First-principles data

compound & space group & functional & remark & result \\
\hline
NaHgBr3 & Pm-3m & PBEsol & - & unit cell volume (5 atoms) 164.9 Å³ \\
Cs2GeF6 & Fm-3m & r²SCAN & - & unit cell volume (Z = 4) 725.0 Å³ \\
LaNi2Bi2 & P4/nmm & r²SCAN & - & unit cell volume 220.5 Å³; number of atoms in the cell 10 \\
Ru7Co & Im-3m & PBEsol & doubtful & unit cell volume 213.5 Å³; number of formula units Z 2 \\
In4Al2As5Sb & Cm & PET-OMAD-S (machine-learned potential) & - & unit cell volume 655.8 Å³; number of formula units Z 2 \\
Ga3AlO6 & R3 & GFN1-xTB (tight binding) & - & unit cell volume (hexagonal axes) 309.9 Å³; number of formula units Z 3 \\
SiF4 & I-43m & rVV10 & - & unit cell volume 152.1 Å³; number of formula units Z 2; volume per atom 15.21 Å³ \\
TiCuAl4 & P4/mmm & r2SCAN+SOC & - & unit cell volume 107.7 Å³; number of atoms in the cell 6; volume per atom 17.95 Å³ \\
Hg4Te3S & P-43m & HSE06 & - & unit cell volume 263.2 Å³; number of formula units Z 1 \\
Ba4SiGe & R-3m & LDA & - & unit cell volume (hexagonal axes) 696.4 Å³; number of formula units Z 3; volume per atom 38.69 Å³ \\
MgZr2Pt & P4mm & PET-OMAD-S (machine-learned potential) & - & unit cell volume (Z = 1) 77.81 Å³ \\
MgAuF4 & P21/c & HSE06 & - & unit cell volume (Z = 2) 154.3 Å³ \\